Task: estimate the r2SCAN+rVV10 result for amorphous B$_{0.32}$C$_{0.63}$H$_{0.05}$ (ρ = 2.732 g/cm³) (remark: a learned potential made the glass; the glass is under strong stress).
Answer: S$_{vib}$(300 K) 0.639 k_B per atom and ZPE 157 meV/atom

Q: What does r2SCAN+rVV10 give for amorphous ZrO$_2$-Bi$_2$O$_3$-TiO$_2$ (22.4 mol% TiO$_2$ and 17.6 mol% Bi$_2$O$_3$, balance ZrO$_2$) (remark: a learned potential made the glass)?
A: The S$_{vib}$(300 K) is 2.59 k_B per atom and the ZPE is 63.6 meV/atom.

Q: What does r2SCAN+rVV10 give for amorphous B$_2$O$_3$-doped SiO$_2$ (8.1 mol% B$_2$O$_3$) (remark: a learned potential made the glass)?
A: The S$_{vib}$(300 K) is 1.67 k_B per atom and the ZPE is 108 meV/atom.

Task: estimate the r2SCAN+rVV10 result for amorphous In42Sn27Ge18Zr13 oxide (remark: a learned potential made the glass).
Answer: S$_{vib}$(300 K) 2.47 k_B per atom and ZPE 67.4 meV/atom

Task: estimate the r2SCAN+rVV10 result for amorphous SnO$_2$/Ga$_2$O$_3$-doped ZnO (18.6 mol% SnO$_2$ and 3.1 mol% Ga$_2$O$_3$) (remark: a learned potential made the glass).
Answer: S$_{vib}$(300 K) 2.72 k_B per atom and ZPE 60.7 meV/atom

Q: What does r2SCAN+rVV10 give for amorphous ZnO-GeO$_2$-In$_2$O$_3$-Al$_2$O$_3$ (29.9 mol% GeO$_2$, 10.2 mol% In$_2$O$_3$ and 9.6 mol% Al$_2$O$_3$, balance ZnO) (remark: a learned potential made the glass)?
A: The S$_{vib}$(300 K) is 2.44 k_B per atom and the ZPE is 70.0 meV/atom.

Task: estimate the r2SCAN+rVV10 result for amorphous ZnO-GeO$_2$-SnO$_2$ (29 mol% GeO$_2$ and 25 mol% SnO$_2$, balance ZnO) (remark: a learned potential made the glass).
Answer: S$_{vib}$(300 K) 2.49 k_B per atom and ZPE 68.2 meV/atom

Task: estimate the r2SCAN+rVV10 result for amorphous SiO$_2$-B$_2$O$_3$ (30.7 mol% B$_2$O$_3$, balance SiO$_2$) (remark: a learned potential made the glass; the cells have voids).
Answer: S$_{vib}$(300 K) 1.67 k_B per atom and ZPE 116 meV/atom

Task: estimate the r2SCAN+rVV10 result for amorphous Si54B23Ca18Al5 oxide (remark: a learned potential made the glass).
Answer: S$_{vib}$(300 K) 1.79 k_B per atom and ZPE 103 meV/atom

Q: What does r2SCAN+rVV10 give for amorphous In$_{0.39}$Sn$_{0.39}$Zn$_{0.22}$O$_{1.585}$ (remark: a learned potential made the glass)?
A: The S$_{vib}$(300 K) is 2.56 k_B per atom and the ZPE is 63.5 meV/atom.

Q: What does r2SCAN+rVV10 give for amorphous Ge16Sb13Se71 (remark: a learned potential made the glass)?
A: The S$_{vib}$(300 K) is 5.09 k_B per atom and the ZPE is 25.9 meV/atom.

Q: What does DFT (r2SCAN) give for amorphous Co$_{89}$Zr$_{11}$ (remark: a learned potential made the glass; some cells are partly ordered)?
A: The S$_{vib}$(300 K) is 3.72 k_B per atom and the ZPE is 34.7 meV/atom.